First-principles data

| Compound | Theory | Remark | Theoretical Tauc optical gap [eV] | Refractive index at a wavelength of 633 nm |
|---|---|---|---|---|
| amorphous Al$_{0.46}$Si$_{0.29}$Ca$_{0.25}$O$_{1.52}$ | r²SCAN with HSE06's shift | a learned potential made the glass | 6.04 | 1.620 |
| amorphous Ba38Hf38Zr24 oxide | r²SCAN with HSE06's shift | a learned potential made the glass | 5.264 | 1.966 |
| amorphous Al55Y24Si21 oxynitride with 44% N | r²SCAN with HSE06's shift | a learned potential made the glass | 4.373 | 1.944 |
| amorphous Ge$_{0.87}$Si$_{0.13}$O$_{2}$ | r²SCAN with HSE06's shift | a learned potential made the glass | 5.153 | 1.606 |
| amorphous Ta45Nb31Hf18Al6 oxide | r²SCAN with HSE06's shift | a learned potential made the glass | 4.370 | 2.111 |
| amorphous Zr$_{0.74}$Hf$_{0.2}$Si$_{0.06}$O$_{2}$ | r²SCAN with HSE06's shift | a learned potential made the glass | 5.135 | 2.136 |
| amorphous Hf56La37Si7 oxide | r²SCAN with HSE06's shift | a learned potential made the glass | 5.519 | 2.034 |
| amorphous Ta$_{0.76}$Zr$_{0.13}$Hf$_{0.11}$O$_{2.38}$ | r²SCAN with HSE06's shift | a learned potential made the glass | 4.781 | 2.108 |
| amorphous Ta$_{0.57}$Mg$_{0.33}$Al$_{0.1}$O$_{1.91}$ | r²SCAN with HSE06's shift | a learned potential made the glass | 4.900 | 1.959 |
| amorphous Al$_{0.52}$Zr$_{0.21}$P$_{0.15}$Sr$_{0.12}$O$_{1.7}$ | r²SCAN with HSE06's shift | a learned potential made the glass | 5.730 | 1.745 |
| amorphous Al$_{0.81}$Nb$_{0.19}$O$_{1.69}$ | r²SCAN with HSE06's shift | a learned potential made the glass | 4.450 | 1.834 |
| amorphous Zr$_{0.76}$La$_{0.16}$Hf$_{0.08}$O$_{1.92}$ | r²SCAN with HSE06's shift | a learned potential made the glass | 5.145 | 2.163 |